{"compound": "NiPt5Ti", "space_group": "P4/mmm", "method": "optB86b-vdW+SOC", "density of states within about 0.2 eV of the Fermi level [states/eV per atom]": 1.381, "largest spin moment on one atom [μB]": 0.139, "largest orbital moment on one atom, in size [μB]": 0.021}
{"compound": "Al3AuRu2(110) surface", "space_group": "P4/mmm", "system": "slab thickness = 6.5 Å", "method": "MS0", "remark": "doubtful", "density of states within about 0.2 eV of the Fermi level [states/eV per atom]": 0.444}
{"compound": "ordered Ti2Sn0.5Si0.5C", "space_group": "P-6m2", "system": "+1% [11-20] uniaxial strain", "method": "vdW-DF-cx", "density of states within about 0.2 eV of the Fermi level [states/eV per atom]": 0.409}
{"compound": "C15 Cr2Ti", "system": "under biaxial strain of +3% in the (001) plane", "method": "revTPSS", "density of states within about 0.2 eV of the Fermi level [states/eV per atom]": 0.572, "energy relative to the unstrained cell [meV/atom]": 18.67, "mean in-plane stress, positive in tension [GPa]": 7.748}
{"compound": "B6Nb2Ta", "space_group": "R-3m", "method": "LDA", "density of states within about 0.2 eV of the Fermi level [states/eV per atom]": 0.330}
{"compound": "Au2InSb(110) surface", "space_group": "P4/mmm", "system": "slab thickness = 5.6 Å", "method": "HSE06", "remark": "doubtful", "density of states within about 0.2 eV of the Fermi level [states/eV per atom]": 0.374}
{"compound": "Ga3Pd2RhSc3(10-10) surface", "space_group": "P-62m", "system": "slab thickness = 19.0 Å", "method": "PBEsol", "density of states within about 0.2 eV of the Fermi level [states/eV per atom]": 0.679}
{"compound": "HfTe", "space_group": "P-6m2", "system": "at 8 GPa", "method": "LAK", "density of states within about 0.2 eV of the Fermi level [states/eV per atom]": 0.099}
{"compound": "Ag3Si", "space_group": "Cmmm", "method": "r²SCAN", "density of states within about 0.2 eV of the Fermi level [states/eV per atom]": 0.313, "Drude plasma energy (mean over directions) [eV]": 7.779, "resistivity times mean free path, ρλ (mean over directions) [10⁻¹⁶ Ω m²]": 9.399}
{"compound": "MgYAu2", "space_group": "P63/mmc", "method": "SOGGA11", "density of states within about 0.2 eV of the Fermi level [states/eV per atom]": 0.641}
{"compound": "CuPt", "space_group": "Pm-3m", "method": "mBEEF", "density of states within about 0.2 eV of the Fermi level [states/eV per atom]": 1.195, "mean Fermi velocity [10⁵ m/s]": 3.045}
{"compound": "AgBiCd", "space_group": "C2/m", "method": "r²SCAN", "density of states within about 0.2 eV of the Fermi level [states/eV per atom]": 0.212}
{"compound": "LaSb2SrZn2", "space_group": "P-3m1", "system": "constrained to the SrLaCu2Sb2 lattice", "method": "HSE06", "density of states within about 0.2 eV of the Fermi level [states/eV per atom]": 0.440}
{"compound": "ZrTi2SSe5", "space_group": "P3m1", "method": "PBEsol", "density of states within about 0.2 eV of the Fermi level [states/eV per atom]": 0.246}
{"compound": "B4VZr", "space_group": "P6/mmm", "method": "HSEsol+SOC", "density of states within about 0.2 eV of the Fermi level [states/eV per atom]": 0.250}
{"compound": "Au3B2Y", "space_group": "P6/mmm", "system": "constrained to the YIr3B2 lattice", "method": "HSE06", "density of states within about 0.2 eV of the Fermi level [states/eV per atom]": 0.388}
{"compound": "L12 Rh3Ti(111) surface", "system": "slab thickness = 11.0 Å", "method": "HSE06", "density of states within about 0.2 eV of the Fermi level [states/eV per atom]": 0.629}
{"compound": "MnMo2W", "space_group": "F-43m", "method": "vdW-DF3-opt2", "density of states within about 0.2 eV of the Fermi level [states/eV per atom]": 0.987, "mean Fermi velocity [10⁵ m/s]": 3.187, "shear modulus (Hill average) [GPa]": 117.9, "Young's modulus (Hill average) [GPa]": 310.2, "elastic constant C11 [GPa]": 452.3, "elastic constant C12 [GPa]": 195.3}
{"compound": "MoOs3", "space_group": "Pmmn", "system": "ε_biax = +1.5% in the (100) plane, all other strains zero", "method": "HSE06", "density of states within about 0.2 eV of the Fermi level [states/eV per atom]": 0.633, "energy relative to the unstrained cell [meV/atom]": 18.14, "mean in-plane stress, positive in tension [GPa]": 13.15}
{"compound": "Zr8W", "space_group": "I4/mmm", "system": "+0.5% biaxial strain in the (001) plane", "method": "r²SCAN", "density of states within about 0.2 eV of the Fermi level [states/eV per atom]": 1.512, "energy relative to the unstrained cell [meV/atom]": 0.285, "mean in-plane stress, positive in tension [GPa]": 0.484}
{"compound": "rutile WO2", "space_group": "P42/mnm", "method": "HSE12s", "density of states within about 0.2 eV of the Fermi level [states/eV per atom]": 0.154}
{"compound": "NbPd(110) surface", "space_group": "P4/mmm", "system": "slab thickness = 5.9 Å", "method": "BLYP", "density of states within about 0.2 eV of the Fermi level [states/eV per atom]": 0.921}
{"compound": "Co4Ga3Ge(110) surface", "space_group": "P4/mmm", "system": "slab thickness = 4.0 Å", "method": "HSE06", "density of states within about 0.2 eV of the Fermi level [states/eV per atom]": 0.136, "spin polarisation near the Fermi level [%]": 62.64, "largest spin moment on one atom [μB]": 1.790}
{"compound": "In4NPSb2", "space_group": "R3m", "method": "HSE06", "density of states within about 0.2 eV of the Fermi level [states/eV per atom]": 0.100}